DFT results

According to SevenNet-0 (machine-learned potential), ZrGeSi2O8 (C2/m, #12) has a conventional cell volume (Z = 2) of 231.3 Å³.